Compound & Symmetry & Method & Vibrational entropy (50 K) [J/(mol K)] & Vibrational entropy (100 K) [J/(mol K)] & Vibrational entropy (200 K) [J/(mol K)] & Vibrational entropy (298 K) [J/(mol K)] & Vibrational entropy (600 K) [J/(mol K)] & Vibrational entropy (1000 K) [J/(mol K)] \\
\hline
Ga$_{2}$GeO$_{5}$ & Cmcm & r2SCAN & 7.2 & 31.2 & 88.8 & 140.0 & 256.0 & 352.0 \\
CrAsSe$_{3}$ & Pnma & r2SCAN+rVV10 & 21.0 & 61.5 & 128.5 & 174.0 & 258.5 & 321.5 \\
Hg$_{3}$AsS$_{4}$Br & P6$_{3}$mc & r2SCAN & 91.8 & 177.3 & 297.9 & 378.9 & 530.1 & 643.5 \\
SrCaP2 & P-62m & r2SCAN+rVV10 & 8.8 & 35.6 & 85.6 & 120.8 & 187.6 & 238.0 \\
wesselsite (strontium copper tetrasilicate) (SrCuSi4O10) & - & r2SCAN & 24 & 75 & 181 & 274 & 486 & 672 \\
Cu2InAlSe2S2 & P1 & r2SCAN & 35.2 & 96.0 & 195.2 & 265.6 & 398.4 & 499.2 \\
SnAg$_{2}$SiTe$_{4}$ & Fmm2 & r2SCAN+rVV10 & 89.6 & 181.6 & 299.2 & 374.4 & 511.2 & 612.0 \\
InFeAg$_{2}$O$_{4}$ & P-3m1 & r2SCAN+U & 24.0 & 65.6 & 140.8 & 201.6 & 326.4 & 424.8 \\
tetragonal yttrium disilicide (YSi2) & - & r2SCAN & 7.8 & 27.0 & 61.8 & 87.6 & 136.8 & 174.6 \\
GaFeTeO$_{6}$ & P-31c & r2SCAN+U & 5.4 & 27.0 & 87.3 & 144.0 & 275.4 & 383.4 \\
Sr3Ga3SbSi2O14 & P321 & r2SCAN & 32 & 122 & 299 & 448 & 777 & 1051 \\
hydrohalite (NaCl·2H$_{2}$O) & - & r2SCAN+rVV10 & 14.4 & 45.6 & 104.0 & 148.8 & 244.0 & 322.4 \\